formula & space group & theory & result \\
\hline
B$_5$BaKO$_9$ & P2$_1$/c, no. 14 & rVV10 & volume of the unit cell (Z = 4) 796.2 Å³ \\
N$_{11}$Si$_6$Sm$_3$ & P4bm, no. 100 & DFT (r2SCAN) & cell volume V 486.0 Å³; number of atoms in the cell 40 \\
AlAu$_3$Ga$_2$Se$_6$ & C2/m, no. 12 & PET-OMat-S (machine-learned potential) & volume of the conventional unit cell 586.7 Å³; number of formula units Z 2 \\
HTeY & P$\bar{6}$m2, no. 187 & DFT (r2SCAN) & volume of the unit cell (3 atoms) 58.83 Å³ \\
CoCuSc$_2$Sn$_2$ & P3m1, no. 156 & DFT (LDA) & conventional cell volume 103.7 Å³; number of formula units Z 1; volume per atom 17.29 Å³ \\
orthorhombic GeNi$_2$ & - & DFT-PBEsol & unit-cell volume 137.3 Å³; number of atoms in the cell 12 \\
AlInSb$_2$ & P3m1, no. 156 & revPBE & volume of the conventional unit cell (4 atoms) 136.7 Å³ \\
Mg6SnZnSe8 & C2/m & DFT-PBE & unit cell volume (32 atoms) 692.4 Å³ \\
AlAs$_2$Ga$_2$N & Imm2, no. 44 & DFT-PBE & conventional cell volume 225.7 Å³; number of atoms in the cell 12 \\
Ag2InGaSe4 & I-4 & PET-MAD-S 1.6 (machine-learned potential) & cell volume 422.4 Å³; number of formula units Z 2; volume per atom 26.40 Å³ \\
AuPaS$_5$Sr$_2$ & Cmc2$_1$, no. 36 & r2SCAN+rVV10 & unit cell volume 864.4 Å³; number of formula units Z 4 \\
Mg$_6$SeTe$_5$ & C2/m, no. 12 & SevenNet-0 (machine-learned potential) & unit cell volume (24 atoms) 617.0 Å³ \\
CuIrZr$_2$ & P2$_1$/m, no. 11 & DFT (r2SCAN) & cell volume 144.2 Å³; number of atoms in the cell 8; volume per atom 18.02 Å³ \\
CaLaCo4As4 & P4/mmm & DFT-PBEsol & unit-cell volume 162.1 Å³; number of formula units Z 1 \\
L21 Fe$_2$GaTa & - & DFT (r2SCAN) & unit cell volume (Z = 4) 213.0 Å³ \\
KRhTe$_2$ & R$\bar{3}$m, no. 166 & LAK & unit cell volume (hexagonal axes, 12 atoms) 354.5 Å³; volume per atom 29.54 Å³ \\